{"formula": "monoclinic Mn2AuBr8", "sg": "No. 12", "xc": "r2SCAN+U+rVV10", "convex hull distance ΔE_hull [meV atom⁻¹]": 93, "total DOS at the Fermi energy [per eV per atom]": 0.23, "bare electronic specific heat coefficient γ [mJ/(mol K²)]": 5.8, "mass per unit volume [g/cm^3]": 4.76, "heat of formation with spin-orbit effects included [eV atom⁻¹]": -0.656}
{"formula": "monoclinic SrAgAu", "sg": "No. 12", "xc": "DFT-r2SCAN", "convex hull distance ΔE_hull [meV atom⁻¹]": 9, "cohesive energy of the solid [eV atom⁻¹]": 3.26, "total DOS at the Fermi energy [per eV per atom]": 0.30, "bare electronic specific heat coefficient γ [mJ/(mol K²)]": 2.16, "mass per unit volume [g/cm^3]": 8.70, "heat of formation with spin-orbit effects included [eV atom⁻¹]": -0.563}
{"formula": "Co3NiAs12", "sg": "R-3", "xc": "DFT-r2SCAN", "convex hull distance ΔE_hull [meV atom⁻¹]": 15, "cohesive energy of the solid [eV atom⁻¹]": 3.58, "total DOS at the Fermi energy [per eV per atom]": 0.29, "bare electronic specific heat coefficient γ [mJ/(mol K²)]": 11.0, "mass per unit volume [g/cm^3]": 6.75}
{"formula": "tetragonal Y5Ru2Sn", "sg": "No. 140", "xc": "DFT-r2SCAN", "convex hull distance ΔE_hull [meV atom⁻¹]": 22, "cohesive energy of the solid [eV atom⁻¹]": 5.05, "total DOS at the Fermi energy [per eV per atom]": 0.77, "bare electronic specific heat coefficient γ [mJ/(mol K²)]": 14.48, "mass per unit volume [g/cm^3]": 6.27, "heat of formation with spin-orbit effects included [eV atom⁻¹]": -0.489}
{"formula": "rhombohedral Nb3Fe8Ir", "sg": "No. 160", "xc": "DFT-r2SCAN", "convex hull distance ΔE_hull [meV atom⁻¹]": 83, "cohesive energy of the solid [eV atom⁻¹]": 5.39, "total DOS at the Fermi energy [per eV per atom]": 0.92, "bare electronic specific heat coefficient γ [mJ/(mol K²)]": 26.0, "mass per unit volume [g/cm^3]": 9.55, "heat of formation with spin-orbit effects included [eV atom⁻¹]": -0.081}
{"formula": "monoclinic NiIrZn", "sg": "No. 12", "xc": "DFT-r2SCAN", "convex hull distance ΔE_hull [meV atom⁻¹]": 22, "cohesive energy of the solid [eV atom⁻¹]": 4.57, "total DOS at the Fermi energy [per eV per atom]": 0.59, "bare electronic specific heat coefficient γ [mJ/(mol K²)]": 4.17, "mass per unit volume [g/cm^3]": 13.83, "heat of formation with spin-orbit effects included [eV atom⁻¹]": -0.162}
{"formula": "HfTa6Mo2", "sg": "C2/m", "xc": "DFT-r2SCAN", "convex hull distance ΔE_hull [meV atom⁻¹]": 27, "cohesive energy of the solid [eV atom⁻¹]": 7.35, "total DOS at the Fermi energy [per eV per atom]": 0.94, "bare electronic specific heat coefficient γ [mJ/(mol K²)]": 19.98, "mass per unit volume [g/cm^3]": 15.05, "heat of formation with spin-orbit effects included [eV atom⁻¹]": -0.089}
{"formula": "cubic Sr2Mg6IrPt", "sg": "No. 225", "xc": "DFT-r2SCAN", "convex hull distance ΔE_hull [meV atom⁻¹]": 70, "cohesive energy of the solid [eV atom⁻¹]": 3.01, "total DOS at the Fermi energy [per eV per atom]": 0.36, "bare electronic specific heat coefficient γ [mJ/(mol K²)]": 8.6, "mass per unit volume [g/cm^3]": 4.49, "heat of formation with spin-orbit effects included [eV atom⁻¹]": -0.334}
{"formula": "tetragonal TaCuSn2", "sg": "No. 129", "xc": "DFT-r2SCAN", "convex hull distance ΔE_hull [meV atom⁻¹]": 188, "cohesive energy of the solid [eV atom⁻¹]": 4.43, "total DOS at the Fermi energy [per eV per atom]": 0.29, "bare electronic specific heat coefficient γ [mJ/(mol K²)]": 2.72, "mass per unit volume [g/cm^3]": 10.78, "heat of formation with spin-orbit effects included [eV atom⁻¹]": 0.161}
{"formula": "tetragonal Ba2MgPtAu", "sg": "No. 129", "xc": "DFT-r2SCAN", "convex hull distance ΔE_hull [meV atom⁻¹]": 57, "cohesive energy of the solid [eV atom⁻¹]": 3.69, "total DOS at the Fermi energy [per eV per atom]": 0.62, "bare electronic specific heat coefficient γ [mJ/(mol K²)]": 7.30, "mass per unit volume [g/cm^3]": 7.21, "heat of formation with spin-orbit effects included [eV atom⁻¹]": -0.683}
{"formula": "tetragonal Sr2PdPt4Si3", "sg": "No. 115", "xc": "DFT-r2SCAN", "convex hull distance ΔE_hull [meV atom⁻¹]": 109, "cohesive energy of the solid [eV atom⁻¹]": 5.31, "total DOS at the Fermi energy [per eV per atom]": 0.50, "bare electronic specific heat coefficient γ [mJ/(mol K²)]": 11.7, "mass per unit volume [g/cm^3]": 10.14, "heat of formation with spin-orbit effects included [eV atom⁻¹]": -0.849}
{"formula": "tetragonal Sc4FeAg3", "sg": "No. 123", "xc": "DFT-r2SCAN", "convex hull distance ΔE_hull [meV atom⁻¹]": 50, "cohesive energy of the solid [eV atom⁻¹]": 3.86, "total DOS at the Fermi energy [per eV per atom]": 0.86, "bare electronic specific heat coefficient γ [mJ/(mol K²)]": 16.16, "mass per unit volume [g/cm^3]": 6.09}
{"formula": "cubic LaYFe4", "sg": "No. 216", "xc": "DFT-r2SCAN", "convex hull distance ΔE_hull [meV atom⁻¹]": 150, "cohesive energy of the solid [eV atom⁻¹]": 4.32, "total DOS at the Fermi energy [per eV per atom]": 0.79, "bare electronic specific heat coefficient γ [mJ/(mol K²)]": 11.22, "mass per unit volume [g/cm^3]": 7.27}
{"formula": "triclinic Rh5Pt7", "sg": "No. 2", "xc": "DFT-r2SCAN", "convex hull distance ΔE_hull [meV atom⁻¹]": 6, "cohesive energy of the solid [eV atom⁻¹]": 5.60, "total DOS at the Fermi energy [per eV per atom]": 1.46, "bare electronic specific heat coefficient γ [mJ/(mol K²)]": 41.2, "mass per unit volume [g/cm^3]": 17.67, "heat of formation with spin-orbit effects included [eV atom⁻¹]": -0.024}
{"formula": "tetragonal Ca2Zn5Si3", "sg": "No. 99", "xc": "DFT-r2SCAN", "convex hull distance ΔE_hull [meV atom⁻¹]": 0.0, "cohesive energy of the solid [eV atom⁻¹]": 2.91, "total DOS at the Fermi energy [per eV per atom]": 0.21, "bare electronic specific heat coefficient γ [mJ/(mol K²)]": 5.0, "mass per unit volume [g/cm^3]": 4.57}
{"formula": "LaTe2S", "sg": "Cmcm", "xc": "r2SCAN+rVV10", "convex hull distance ΔE_hull [meV atom⁻¹]": 0.0, "cohesive energy of the solid [eV atom⁻¹]": 4.58, "total DOS at the Fermi energy [per eV per atom]": 0.16, "bare electronic specific heat coefficient γ [mJ/(mol K²)]": 1.48, "mass per unit volume [g/cm^3]": 6.17, "heat of formation with spin-orbit effects included [eV atom⁻¹]": -1.493}